Simulation summary

DFT (r2SCAN) predicts that Ti4PdPt in P4/mmm has a permittivity at 633 nm (ε1) of -5.9 and a permittivity at 633 nm (ε2) of 30.

r2SCAN+U predicts that K5PuO5 in C2/c has an other spins edge below the valence band top of 0.92 eV and an other spins edge above the conduction band bottom of 0.38 eV.

DFT (r2SCAN) predicts that CaPbGa4O8 in Imm2 has a nearest neighbours (Ga–O) of 1.83 Å, a nearest neighbours (Ca–O) of 2.36 Å and a nearest neighbours (Pb–O) of 2.41 Å.

r2SCAN+rVV10 with HSE06 band edges gives hexagonal MoSe2(0001) on tetragonal Na2HgO2(001) a valence offset (film less substrate) of -0.30 eV and a conduction offset (film less substrate) of -1.69 eV.

r2SCAN shifted to the HSE06 gap predicts that K3Ag2HP4O14 in P-1 has a refractive index at long wavelengths of 1.79, an electronic permittivity of 3.22, a refractive index at 589 nm of 2.12, a birefringence at long wavelengths of 0.541, a birefringence at 589 nm of 1.234 and an onset of direct absorption at 1 per μm of 2.48 eV.

r2SCAN + spin-orbit coupling gives conduction-band electrons in PtSiS in Pca2_1 a Seebeck coefficient at 600 K (doping 1e+18 per cm³) of -542 μV/K, a Seebeck coefficient at 600 K (doping 1e+19 per cm³) of -348 μV/K, a Seebeck coefficient at 600 K (doping 1e+20 per cm³) of -174 μV/K and a Seebeck coefficient at 600 K (doping 1e+21 per cm³) of -70 μV/K.

mBJ predicts that RaMoF6 in R-3m (+2% biaxial strain in the (11-20) plane) has a net magnetic moment of 0.25 μB/atom.

hybrid DFT (HSE06) predicts that La5AsP4 in Immm has a calculated least direct gap of 0.45 eV and a calculated band gap with spin-orbit coupling of 0.00 eV.

r2SCAN+rVV10 predicts that Cs2Pa2USe6 in C2/m has an electrons per atom (filled shells, Cs 5p) of 6.0, a band centre from the Fermi level (filled shells, Cs 5p) of -10.16 eV, an electrons per atom (filled shells, Pa 6d) of 2.4, an electrons per atom (filled shells, Pa 5f) of 1.9, a band centre from the Fermi level (filled shells, Pa 5f) of -1.05 eV and an electrons per atom (filled shells, U 6d) of 2.0.

DFT (r2SCAN) gives Ni4As3SeS4 in R3 a plasma frequency of 1.80 eV, a rms Fermi velocity of 2.52 ×10⁵ m/s, a resistivity times mean free path of 41.4 ×10⁻¹⁶ Ω m², a lowest plasma frequency of 1.67 eV, a highest plasma frequency of 2.02 eV and a resistivity times mean free path along best axis of 34.5 ×10⁻¹⁶ Ω m².

DFT (r2SCAN) predicts that MgAu8In2 in C2/m has a field gradient Vzz (Mg) of -0.43 ×10²¹ V/m², a field gradient's asymmetry (Mg) of 0.62, a quadrupole coupling size (Mg) of 2.08 MHz, a highest NQR line (Mg) of 0.587 MHz, a field gradient Vzz (In) of -5.94 ×10²¹ V/m² and a field gradient's asymmetry (In) of 0.94.

DFT (r2SCAN) gives CaZn11Al in C2/m a quadrupole coupling size (Al) of 1.62 MHz and a highest NQR line (Al) of 0.437 MHz.

DFT (r2SCAN) gives Mg2HfSnN4 in P2/m a mean Bader basin volume (Mg) of 4.9 Å³, a mean Bader basin volume (Hf) of 10.1 Å³, a mean Bader basin volume (Sn) of 10.9 Å³ and a mean Bader basin volume (N) of 14.8 Å³.

DFT (r2SCAN) predicts that a (111) slab of Sr16Bi8Sc6InRhO48 in P-1 (remark: may be polar) has a surface energy of 1.24 J/m2.

HSE06+D3 predicts that a nanosheet of hafnium(IV) sulfide (HfS2) in R-3m (2 ML) has a calculated band gap of 1.99 eV. In experiments on bulk HfS2 (P-3m1), the band gap is 1.9 eV.

hybrid DFT (HSE06) predicts that a vacancy of Hf next to interstitial H in monoclinic HfO2 in P21/c (remark: the host may rearrange around v_Hf(-2)) has a binding energy (positive if they attract) (v_Hf(-2) + H_i(+1) → v_Hf–H_i(-1)) of 2.08 eV.

DFT (r2SCAN) predicts that Ni8As2P in C2/m has an absorption of a small sphere in water (400 to 700 nm) of 18 μm²/μm³ and an absorption of a small sphere in water (700 to 1350 nm) of 4.8 μm²/μm³.

hybrid DFT (HSE06) gives ZnSbO2Br in P2_1/m a calculated least direct gap of 4.24 eV, a calculated band gap with spin-orbit coupling of 3.51 eV and a calculated least direct gap with spin-orbit coupling of 4.17 eV.

r2SCAN with HSE06 band edges predicts that a H interstitial defect (H_i) in SrWON2 in P1 (under the most favorable growth conditions for the defect) has a formation energy with Fermi level at valence band top (charge +1) of -0.15 eV, a formation energy with Fermi level at valence band top (charge 0) of 1.25 eV and a formation energy with Fermi level at valence band top (charge -1) of 3.00 eV.

DFT (r2SCAN) gives Ba2NbMoO6 in Fm-3m (at 5 GPa) (remark: not the ground state) a density of states within about 0.2 eV of the Fermi level of 0.196 states/eV per atom, a spin polarisation near the Fermi level of 36.19 % and a largest spin moment on one atom of 2.123 μB.

hybrid DFT (HSE06) predicts that thallium(I) metaphosphate (TlPO3) in P2_1/c has an electronic permittivity of 3.09, a refractive index of 1.76, a birefringence of 0.046, a reflectance below the gap of 0.076 and an electronic polarisability of 8.04 Å³ per formula unit.

DFT (r2SCAN) predicts that Sc2MgCSb in P4/mmm has a reflectance (450 nm) of 42 %, a reflectance (550 nm) of 37 %, a reflectance (633 nm) of 37 % and a reflectance (650 nm) of 37 %.

DFT (r2SCAN) predicts that potassium metaplumbate (K2PbO3) in P6_3/mcm has a distance to the next valence band of 0.00 eV.

r2SCAN+rVV10 with HSE06 band edges gives trigonal La2O2Se(01-11) on cubic BaSnO3(100) a valence offset (film less substrate) of 1.32 eV and a conduction offset (film less substrate) of 2.00 eV.

DFT (r2SCAN) gives CmNbO4 in P2/c a formation energy of -3.32 eV/atom.

the study of doping limits (r2SCAN+rVV10, against HSE06's band edges) predicts that bixbyite diindium trioxide has a p-type doping limit above the valence-band top of 0.82 eV and a n-type doping limit below the conduction-band bottom of -2.13 eV.

HSE06+BSE predicts that SrClBr in R-3m (on the lattice of BaClBr) has a refractive index at 589 nm with excitons of 1.866.

optB88-vdW gives C16H4F6P2Se2 in P-1 a hole mass (harmonic mean over directions) of 2.682 m_e.

hybrid DFT (HSE06) gives Tl3PmDy2Se6 in C2/m (remark: 4f levels left out) a calculated band gap of 1.70 eV.

r2SCAN+U gives Cs2SrCoF6 in Fm-3m a formation energy of -3.18 eV/atom.

r2SCAN+rVV10 predicts that C16H13BrN2O3 in Cc has an electrons per atom (filled shells, C 2p) of 2.7, a band centre from the valence band top (filled shells, C 2p) of -4.96 eV, an electrons per atom (filled shells, H 1s) of 0.6, a band centre from the valence band top (filled shells, H 1s) of -6.32 eV, an electrons per atom (filled shells, O 2p) of 4.6 and a band centre from the valence band top (filled shells, O 2p) of -4.33 eV.

hybrid DFT (HSE06) gives the N–vacancy complex (N_O–Va_La) in hexagonal lanthanum sesquioxide (remark: N_O–v_La(+4) may not be converged) a metastable transition level above valence band (+4/+3) of 1.84 eV and a metastable transition level below conduction band (+4/+3) of 3.47 eV.